{"compound": "Mn2Pd5Ge", "space_group": "Pbam", "method": "DFT (r2SCAN)", "unit cell volume [Å³]": 237.0, "number of formula units Z": 2}
{"compound": "SnO2", "space_group": "P6_3/mmc, no. 194", "method": "MACE-MPA-0 (machine-learned potential)", "unit cell volume (12 atoms) [Å³]": 360.3, "volume per atom [Å³]": 30.03}